Q: What does r2SCAN+rVV10 give for AsTe₂Th₂ (P-3m1, trigonal)?
A: The cell volume per atom is 34 Å³/atom.

Q: What does GGA-PBEsol give for LaLu₅O₁₂W (P1, triclinic)?
A: The lowest optical-branch frequency at the BZ center (negative for an imaginary mode) is 71.44 cm^-1, the average ε_∞ is 4.810 and the directionally averaged long-wavelength refractive index is 2.193.

Task: estimate the HSE06 hybrid DFT result for the O–O complex (O(N)–O(N)) in β-silicon nitride (remark: some electrons of O_N–O_N(-3) may be the host's own).
Answer: net spin moment at charge -3 1 μ_B

Q: What does GGA-PBEsol give for Fe₅Sc₄Zr (P4/mmm, tetragonal)?
A: The S-wave velocity of the polycrystalline material is 2.955 km/s and the elastic-constant Debye temperature T_D is 401.2 K.

Task: estimate the r2SCAN meta-GGA result for gallium(III) selenide (Ga₂Se₃) (Cm, monoclinic).
Answer: ω_max(Γ) of the simulation cell 306.8 cm^-1

Q: What does r2SCAN meta-GGA give for La2PAs (R-3m) (remark: without LO-TO splitting)?
A: The highest optical phonon frequency at Γ is 235 cm^-1.

Q: What does r2SCAN meta-GGA give for Ca₃N₂Si₂ (P2₁/m, monoclinic) (remark: metallic, and in good metals electrons carry most of the heat)?
A: The K/G is 1.63, the longitudinal sound velocity v_L is 6.86 km/s, the v_t is 3.99 km/s, the mean sound velocity v_m is 4.42 km/s, the Debye temperature θ_D is 498 K and the κ_L,min is 1.2 W m⁻¹ K⁻¹.

Task: estimate the r2SCAN meta-GGA result for SrCoPd (P21/m).
Answer: enthalpy of formation -0.3 eV/atom